DFT results

NbHf$_5$C$_6$ (space group P-3m1) / GGA-PBEsol / incompressibility: 260 GPa
Nb$_5$VSn$_2$ (space group P-4m2) / r²SCAN / plasma frequency: 2.04 eV / square root of the mean-square Fermi velocity: 1.77 ×10⁵ m/s / product of resistivity and mean free path: 24.0 ×10⁻¹⁶ Ω m² / minimum plasma energy ħω_p: 2.02 eV / ω$_p$,max: 2.06 eV / resistivity–mean free path product along the best axis: 24.0 ×10⁻¹⁶ Ω m²
(001)-oriented Mg$_2$B$_{24}$C surface (space group P-4n2), Mg termination above 2 B, from the bulk band edges / HSE06 / surface ionization energy: 5.60 eV
Y2NiAl4Si2 (space group I4/mmm) / r²SCAN / Ni–Al nearest-neighbor distance: 2.43 angstrom / Al–Si nearest-neighbor distance: 2.70 angstrom / Y–Si nearest-neighbor distance: 2.94 angstrom
CsNbWO$_6$ (space group Imma) / r2SCAN shifted to the HSE06 gap / n$_∞$: 2.19 / electronic part of the relative permittivity (ε$_{el}$): 4.80 / real part of the complex refractive index at 589 nm: 2.28 / long-wavelength Δn: 0.050 / optical anisotropy Δn (589 nm): 0.055 / Abbe number V$_d$: 17
CrNiPt$_{14}$ (space group P4/mmm) / r²SCAN / cell volume per atom: 14.9 Å3/atom
TlCuOsCl6 (space group C2) / r2SCAN+rVV10 shifted to the HSE06 gap / theoretical onset energy in excess of the band gap E$_g$: 0.08 eV / lowest photon energy with direct absorption coefficient α$_{dir}$ ≥ 10 μm⁻¹: 1.02 eV / theoretical maximum power conversion efficiency of a 0.5 μm thick solar cell from direct absorption: 24.9 %
Sr$_2$Pt$_2$In (space group Immm) / r²SCAN / real part of the dielectric function at 633 nm: -2.2 / imaginary part of the dielectric constant at a wavelength of 633 nm: 11
strontium ruthenium fluoride SrRuF6 (space group No. 5) / r²SCAN / V$_{zz}$ at the Ru nucleus: 21.4 ×10²¹ V/m² / (V$_{xx}$ − V$_{yy}$)/V$_{zz}$ at the Ru site: 0.39 / Ru NQCC (absolute value): 238 MHz / Ru NQR frequency ν$_{NQR}$ (highest line): 69.5 MHz
RbAlF$_4$ (space group Pmmn), T = 300 K / r²SCAN / wavenumber below which modes carry 50% of the heat in a polycrystal with 100 nm grains: 294 cm⁻¹ / wavenumber below which modes carry 90% of the heat in a polycrystal with 100 nm grains: 511 cm⁻¹
NiRuSb$_4$ (space group P2/m) / r²SCAN / plasma frequency: 3.17 eV / square root of the mean-square Fermi velocity: 6.33 ×10⁵ m/s / product of resistivity and mean free path: 31.8 ×10⁻¹⁶ Ω m² / minimum plasma energy ħω_p: 2.03 eV / ω$_p$,max: 4.39 eV / resistivity–mean free path product along the best axis: 17.5 ×10⁻¹⁶ Ω m²
HfTiNbAu (space group P4mm) / GGA-PBEsol / cell volume per atom: 17.8 Å3/atom
zinc-blende ZnSe (space group F-43m), nearest-neighbor H$_{\mathrm{i}}$–N$_{\mathrm{Se}}$ pair / HSE06 (remark: shallow levels aren't counted) / only thermodynamically stable charge state: 0 e
CaEr$_2$S$_4$ (space group Pnma) / r²SCAN / incompressibility: 70 GPa
Na$_5$Zr$_2$F$_{13}$ (space group C2/m) / r²SCAN / ΔE$_{hull}$: 0.0 meV atom⁻¹ / cohesion energy: 5.00 eV atom⁻¹ / crystal density: 3.42 g/cc
(11-20)-oriented YbAl$_2$Si$_2$ surface (space group P-3m1), slab thickness = 16.5 Å / r2SCAN+SOC / theoretical E$_{gap}$: 0.00 eV
CsMo$_3$Se$_3$ (space group P6$_3$/m) / HSE06+SOC / Seebeck coefficient S of the undoped material at 300 K: -1 μV K⁻¹ / Seebeck coefficient S of the undoped material at 600 K: -3 μV K⁻¹ / Seebeck coefficient S of the undoped material at 900 K: -4 μV K⁻¹
Ba2CuN2 (space group I4/mmm), (100) surface, 8.0 Å film / r²SCAN / mean NN distance: 2.099 angstrom / slab thickness d between the centres of the outermost atoms: 6.318 angstrom / shortest interatomic distance: 1.763 angstrom
(101)-oriented scheelite-type PbWO$_4$ surface / r²SCAN / surface ionization energy: 6.24 eV
Ba4Sb2Te (space group I-42d) / r2SCANh / heat of formation: -1.63 eV atom⁻¹
TlYSe$_2$ (space group R-3m) / r2SCAN+rVV10 / √⟨u_c²⟩ of Tl at 298 K: 0.148 angstrom / rms thermal displacement of Tl atoms normal to the c axis at 298 K: 0.149 angstrom / √⟨u_c²⟩ of Y at 298 K: 0.104 angstrom / rms thermal displacement of Y atoms normal to the c axis at 298 K: 0.089 angstrom / √⟨u_c²⟩ of Se at 298 K: 0.100 angstrom / rms thermal displacement of Se atoms normal to the c axis at 298 K: 0.097 angstrom
MgIn6Bi (space group C2/m) / r²SCAN / C11: 49.4 GPa / C12: 33.3 GPa / C13: 21.6 GPa / C22: 55.9 GPa / C23: 34.0 GPa / C33: 56.8 GPa
Ca3AgAu (space group Pm) / r²SCAN / resistivity × MFP, worst axis: 31.6 ×10⁻¹⁶ Ω m²
HfZrO$_4$ (space group Pc), nearest-neighbor La$_{\mathrm{Hf}}$–Ga$_{\mathrm{Hf}}$ pair, long-range-ordered alloy / HSE06 (remark: the host may rearrange around Ga_Hf–La_Hf(0)) / E$_{bind}$ (neutral pair from neutral constituents, energy cost of separating the pair): 1.67 eV
Y$_2$MgRuC (space group P4/mmm) / r²SCAN / elastic shear modulus: 64.1 GPa / modulus of elasticity: 160 GPa / Poisson's ratio: 0.25 / crystal density: 5.27 g/cc / bulk modulus −V(∂P/∂V): 101 GPa / Ranganathan–Ostoja-Starzewski anisotropy index: 1.4
Tl$_2$HSBr (space group P4mm), at the lattice parameters of Tl$_2$HSI / GGA-PBEsol / lowest optical-branch frequency at the BZ center (negative for an imaginary mode): -122.8 cm⁻¹ / average electronic part of the relative permittivity: 5.963 / zero-frequency electronic refractive index (directional average): 2.442
Zr$_3$Co$_3$Ga (space group Cmcm) / r²SCAN / DOS(E$_F$): 0.68 per eV per atom
Ba$_3$Yb$_2$O$_5$Cl$_2$ (space group I4/mmm) / HSE06 / theoretical minimum direct energy gap: 4.94 eV
RuCoNiCu$_2$Al$_5$ (space group Amm2), -3.6% [001] uniaxial strain / PET-OMat-S (machine-learned potential) / cell volume per atom: 12.5 Å3/atom
Sr$_3$Pd$_4$Al$_4$ (space group Immm) / r²SCAN (remark: metallic, and in good metals electrons carry most of the heat) / bulk modulus divided by modulus of rigidity: 2.39 / compressional wave velocity: 4.51 km s⁻¹ / shear sound velocity: 2.34 km s⁻¹ / average speed of sound: 2.62 km s⁻¹ / characteristic Debye temperature Θ: 282 K / κ$_{ph}$,min: 0.67 W m-1 K-1
K2ZrTiO6 (space group Cm) / LDA / theoretical E$_{gap}$: 2.17 eV
SrAuGe$_3$ (space group I4mm) / r²SCAN / bare intraband plasma frequency ħω_p: 5.09 eV / smallest principal value of unscreened ħω_p: 2.43 eV / energy of the lowest plasmon mode: 13.37 eV / solar absorptance of an opaque sample: 41 % / daylight transmission at 10 nm thickness: 23 % / width of the hyperbolic region: 0.00 eV